First-principles data

[r2SCAN] Sr2CuAu3Sn4 in P-4m2, tetragonal: product of resistivity and electron mean free path along the least favourable axis = 22.0 ×10⁻¹⁶ Ω m²
[r2SCAN] Cu7Ag in Cmmm: product of resistivity and electron mean free path along the least favourable axis = 7.61 ×10⁻¹⁶ Ω m²
[r2SCAN] Y3Mg2Pd2 in Cmmm, orthorhombic: product of resistivity and electron mean free path along the least favourable axis = 26.2 ×10⁻¹⁶ Ω m², spin polarization of the current = -12 %
[r2SCAN] SrRhO3 in Cmcm, orthorhombic: product of resistivity and electron mean free path along the least favourable axis = 306 ×10⁻¹⁶ Ω m², spin polarization of the current = -100 %
[r2SCAN] Ni3Pd2In8 in Cmmm: product of resistivity and electron mean free path along the least favourable axis = 12.6 ×10⁻¹⁶ Ω m²
[r2SCAN] CoPt5Cu4 in P4/mmm, tetragonal: product of resistivity and electron mean free path along the least favourable axis = 15.7 ×10⁻¹⁶ Ω m², spin polarization of the current = 24 %
[r2SCAN] YScMg4 in Immm, orthorhombic: product of resistivity and electron mean free path along the least favourable axis = 25.9 ×10⁻¹⁶ Ω m²
[r2SCAN] Co2Al9 in P21/c: product of resistivity and electron mean free path along the least favourable axis = 38.9 ×10⁻¹⁶ Ω m²
[r2SCAN] MgCu2P2 in P-3m1: product of resistivity and electron mean free path along the least favourable axis = 20.4 ×10⁻¹⁶ Ω m²
[r2SCAN] MgCrRh4In2 in P4/mmm: product of resistivity and electron mean free path along the least favourable axis = 25.9 ×10⁻¹⁶ Ω m²
[r2SCAN] BaLa2Ni in R3m, rhombohedral: product of resistivity and electron mean free path along the least favourable axis = 47.4 ×10⁻¹⁶ Ω m², spin polarization of the current = -8 %
[r2SCAN] Y3Ni8Pt in R3m, rhombohedral: product of resistivity and electron mean free path along the least favourable axis = 33.0 ×10⁻¹⁶ Ω m², spin polarization of the current = 15 %